Ag5PSe6 (C2/m); r2SCAN; real part of the dielectric function at 633 nm 0.88; ε_2 at 633 nm 5.5
CaCdOSe (P63mc); SG4 (remark: doubtful); relative permittivity ε_r (electronic contribution, averaged over directions) 6.033; polarization-averaged long-wavelength refractive index 2.456
La2MgCoSb (P4/mmm); r²SCAN+rVV10; imaginary part of the dielectric constant due to interband transitions at 0.5 eV 24; imaginary part of the dielectric constant due to interband transitions at 0.75 eV 36; imaginary part of the dielectric constant due to interband transitions at 1 eV 25; imaginary part of the dielectric constant due to interband transitions at 1.25 eV 24; imaginary part of the dielectric constant due to interband transitions at 1.5 eV 17; imaginary part of the dielectric constant due to interband transitions at 2 eV 13
ordered CsSe0.5S0.5 (P21/c); r²SCAN+rVV10; electron effective mass in a direction tilted 3 degrees from the a axis 1.3 m_0; conduction-band effective mass along b 4.5 m_0; electron mass 3° off the ab-plane normal 9.4 m_0
GaP(110) on an InGaSb2(100) [zincblende (110)] substrate; r²SCAN+rVV10 with HSE06 band edges; band offset VBM(GaP) − VBM(InGaSb2) -0.958 eV; band offset CBM(GaP) − CBM(InGaSb2) 1.14 eV
gamma′-Cu3Al, dilute solid solution of phosphorus; r2SCAN (remark: it replaces Al); solution enthalpy at the solid solubility limit 1.14 eV; solute-induced volume change -0.7 Å³ per solute atom
SrCa2N2 (P-3m1), n-type carriers; r²SCAN + spin-orbit coupling; maximum power factor per unit relaxation time (PF/τ) at 300 K 21 ×10¹⁰ W/(m K² s); maximum power factor per unit relaxation time (PF/τ) at 600 K 52 ×10¹⁰ W/(m K² s); maximum power factor per unit relaxation time (PF/τ) at 900 K 76 ×10¹⁰ W/(m K² s)
BIn3N3P (Amm2); AM05; ΔH_f -0.10 eV/atom
SrMg2O3 (Immm); r²SCAN shifted to the HSE06 gap; direct-transition absorption onset at α = 1 × 10⁴ cm⁻¹ 5.21 eV; computed E_onset − E_g 0.23 eV; direct-transition absorption onset at α = 10 × 10⁴ cm⁻¹ 5.98 eV; direct-transition absorption coefficient α(589 nm) 0.00 per μm; η_max of an ideal 0.5 μm thick solar cell (direct transitions only) 0.0 %
Ag2MnGeTe4 (I-42m), at 300 K; r²SCAN+rVV10; phonon frequency below which 50% of the heat is carried 23 cm-1; phonon frequency below which 90% of the heat is carried 77 cm-1
SnSi3 (P-4m2), +3% uniaxial strain along [100], other dimensions held; SCAN; computed minimum direct band gap 0.449 eV
Pb3Ti electrode on SiO2; r²SCAN with HSE06 band edges (remark: a learned potential made the glass; doubtful); hole injection barrier 5.26 eV